{"formula": "Sr3P2", "sg": "P-3m1", "xc": "r2SCAN+rVV10 shifted to the HSE06 gap", "refractive index at long wavelengths": 2.66, "electronic permittivity": 7.10, "refractive index at 589 nm": 3.40, "birefringence at long wavelengths": 0.049, "birefringence at 589 nm": 0.382, "onset of direct absorption at 1 per μm [eV]": 1.86}
{"formula": "Y4GeSbTe2", "sg": "P2/m, no. 10", "xc": "r2SCAN+rVV10", "reflectance (450 nm) [%]": 32, "reflectance (550 nm) [%]": 36, "reflectance (633 nm) [%]": 37, "reflectance (650 nm) [%]": 37}
{"formula": "TiFeTl2O6", "sg": "R3, no. 146", "xc": "hybrid DFT (HSE06)", "computed band gap [eV]": 0.2}
{"formula": "TaCoO4", "sg": "P-42_1m, no. 113", "case": "temperature: 300", "xc": "DFT (r2SCAN)", "lattice thermal conductivity in its best direction at 300 K by the Boltzmann equation in r2SCAN [W/(m K)]": 19.00, "mean lattice thermal conductivity with one isotope of each element at 300 K by the Boltzmann equation in r2SCAN [W/(m K)]": 18.38, "share of the heat-carrying phonons' scattering that is by four-phonon collisions at 300 K by the Boltzmann equation in r2SCAN [%]": 3.2, "free path beyond which half of the heat is carried at 300 K by the Boltzmann equation in r2SCAN [nm]": 76.1, "lattice thermal conductivity along a at 300 K by the Boltzmann equation in r2SCAN [W/(m K)]": 19.00, "lattice thermal conductivity along b at 300 K by the Boltzmann equation in r2SCAN [W/(m K)]": 19.00}
{"formula": "FeBa2O3F", "sg": "P4/nmm, no. 129", "case": "at 300 K", "xc": "r2SCAN+U", "median speed (heat carriers along the best direction) [km/s]": 2.0, "median lifetime (heat carriers along the best direction) [ps]": 7.8}
{"formula": "InGa2N3", "sg": "Cmc21", "case": "electrons", "xc": "r2SCAN with spin–orbit coupling", "Seebeck coefficient at 900 K (doping 1e+18 per cm³) [μV/K]": -389, "Seebeck coefficient at 900 K (doping 1e+19 per cm³) [μV/K]": -202, "Seebeck coefficient at 900 K (doping 1e+20 per cm³) [μV/K]": -72}
{"formula": "Cu4SiP8", "sg": "I4_1/a, no. 88", "case": "H_i defect, in the growth that favours it most", "xc": "r2SCAN with HSE06 band edges", "formation energy with Fermi level in mid gap [eV]": 1.69}
{"formula": "SnIrTiLi", "sg": "F-43m, no. 216", "case": "on the lattice of LiHfIrSn", "xc": "PET-OMat-S (machine-learned potential)", "shear modulus (Hill average) [GPa]": 50.26, "Young's modulus (Hill average) [GPa]": 130.2, "elastic constant C11 [GPa]": 151.3, "elastic constant C12 [GPa]": 83.74, "elastic constant C44 [GPa]": 65.58, "Poisson's ratio (Hill average)": 0.296}
{"formula": "RhCo2Fe", "sg": "I4/mmm, no. 139", "xc": "DFT (r2SCAN)", "computed band gap [eV]": 0.0}
{"formula": "Hf2Se3", "sg": "C2/m, no. 12", "xc": "DFT (r2SCAN)", "resistivity times mean free path along worst axis [×10⁻¹⁶ Ω m²]": 27.0}
{"formula": "cadmium diarsenide", "sg": "I4_122, no. 98", "case": "Ge_As defect", "xc": "r2SCAN+rVV10 with HSE06 band edges", "unpaired electrons (charge 0)": 1, "unpaired electrons (charge -1)": 0.00}
{"formula": "YCoIrGe2", "sg": "I-4m2", "xc": "DFT (r2SCAN)", "shear modulus [GPa]": 73.8, "Young's modulus [GPa]": 188, "Poisson ratio": 0.27, "density [g/cm³]": 9.64, "hydrostatic bulk modulus [GPa]": 136, "universal anisotropy index": 0.11}
{"formula": "Ag40AlSb7S32", "sg": "Cm", "xc": "r2SCANh", "computed band gap [eV]": 1.6}
{"formula": "C14H6Ag2N2O10U", "sg": "P-1, no. 2", "xc": "r2SCAN+rVV10", "nearest neighbours (C–H) [Å]": 1.08, "nearest neighbours (C–O) [Å]": 1.23, "nearest neighbours (C–N) [Å]": 1.33, "nearest neighbours (U–O) [Å]": 1.77, "nearest neighbours (Ag–O) [Å]": 2.22}
{"formula": "BaS3", "sg": "P-421m", "xc": "r2SCAN+rVV10", "vibrational free energy (50 K) [meV/atom]": 35, "vibrational free energy (100 K) [meV/atom]": 31, "vibrational free energy (200 K) [meV/atom]": 12, "vibrational free energy (298 K) [meV/atom]": -18, "vibrational free energy (600 K) [meV/atom]": -150, "vibrational free energy (1000 K) [meV/atom]": -384}
{"formula": "Al2Cr", "sg": "Pnma, no. 62", "xc": "DFT (r2SCAN)", "energy of formation [eV/atom]": -0.1}